Computed values

AsPS3 [Pc] by rVV10 -> volume of the unit cell (Z = 4) 470.4 Å³
lithium aluminium oxide [I4̄2d] by PBEsol -> volume of the unit cell 162.0 Å³, number of atoms in the cell 16
Cd1 Na1 S4 Sn1 Tl1 [I4̄] by LDA (remark: doubtful: it relaxed to a cell whose proportions differ from the given one's by over 8%) -> volume of the unit cell (16 atoms) 391.1 Å³
AlGa2As2Sb [P3m1] by PBEsol -> volume of the unit cell (Z = 1) 148.9 Å³
As1 Au6 Cs2 Rb4 Sb3 [Pm] by AM05 -> volume of the unit cell (16 atoms) 534.0 Å³
hcp metallic silver [P6₃/mmc] by SCC-DFTB (tight binding) -> volume of the unit cell (2 atoms) 38.54 Å³, volume per atom 19.27 Å³
PtZn3 [P4/mmm] by HSE06 -> volume of the unit cell 59.28 Å³, number of atoms in the cell 4
As1 Ge1 K1 O1 [R3m] by MACE-MPA-0 (machine-learned potential) (remark: doubtful: it relaxed to a cell whose proportions differ from the given one's by over 8%) -> volume of the unit cell (hexagonal axes, Z = 3) 427.8 Å³, volume per atom 35.65 Å³
BiBr [C2/m] by LDA -> volume of the unit cell (16 atoms) 523.1 Å³, volume per atom 32.70 Å³
Cd5 Fe1 Zr6 [Immm] by r2SCAN -> volume of the unit cell 495.2 Å³, number of atoms in the cell 24
Au1 Sr4 Zn3 [Pmm2] by PET-MAD-S 1.6 (machine-learned potential) -> volume of the unit cell (Z = 1) 244.8 Å³
BaSrHgAs2 [P3m1] by PBEsol -> volume of the unit cell (5 atoms) 149.9 Å³
YAlSi [Cmcm] by PBEsol -> volume of the unit cell (12 atoms) 253.3 Å³
At1 H2 Na3 [I4/mmm] by rev-vdW-DF2 -> volume of the unit cell 259.1 Å³, number of atoms in the cell 12
Cd1 Pb1 Rb2 Te4 [I4̄2m] by BLYP+D3 -> volume of the unit cell 617.7 Å³, number of atoms in the cell 16
Ru2 Sc3 Sn1 [P4/mmm] by r2SCAN -> volume of the unit cell 109.2 Å³, number of formula units Z 1
FeB-type titanium monosilicide [Pnma] by PBE -> volume of the unit cell 119.3 Å³, number of atoms in the cell 8
In1 La1 Sr1 [P6₃/mmc] by r²SCAN+SOC -> volume of the unit cell 208.0 Å³, number of atoms in the cell 6
Hf3 O1 Pb1 [Cmcm] by PET-OMAD-S (machine-learned potential) -> volume of the unit cell (20 atoms) 352.8 Å³
Ti2Co3NiSiGe3 [P1] by PBEsol -> volume of the unit cell (10 atoms) 132.9 Å³, volume per atom 13.29 Å³
Cd1 Sn1 Te2 [P6₃mc] by LDA -> volume of the unit cell (8 atoms) 273.7 Å³
rock-salt strontium monoselenide by optB86b-vdW -> volume of the unit cell (Z = 4) 242.8 Å³
B2 Os1 Ru1 [Imm2] by r2SCAN -> volume of the unit cell 81.52 Å³, number of atoms in the cell 8
H2SeO3 [P1] by r²SCAN+D3(BJ) -> volume of the unit cell (12 atoms) 127.4 Å³
Hf1 N3 Zr2 [P3̄m1] by PBEsol -> volume of the unit cell 69.89 Å³, number of formula units Z 1
rhombohedral copper(I) ferrite by r²SCAN+rVV10 -> volume of the unit cell (hexagonal axes) 134.4 Å³, number of atoms in the cell 12
S6 V5 [P3̄1c] by r2SCAN -> volume of the unit cell (22 atoms) 359.5 Å³
Cu1 Mn1 Rb1 Te2 [I4̄m2] by r2SCAN -> volume of the unit cell (Z = 2) 293.2 Å³
antiperovskite Sr₃NSb [Pm3̄m] by PET-OMat-S (machine-learned potential) -> volume of the unit cell 142.1 Å³, number of formula units Z 1, volume per atom 28.42 Å³
Na2BaTh2N4 [R-3m] by r²SCAN+rVV10 -> volume of the unit cell (hexagonal axes, 27 atoms) 471.7 Å³
CsRbNiH4 [I-4m2] by PBEsol -> volume of the unit cell 290.6 Å³, number of formula units Z 2
Ir1 O6 Sr2 V1 [I4/m] by PET-OMat-S (machine-learned potential) -> volume of the unit cell 243.2 Å³, number of formula units Z 2, volume per atom 12.16 Å³